Calculated properties

- alpha-silver gallate: r²SCAN cell volume (hexagonal axes, Z = 3) 143.6 Å³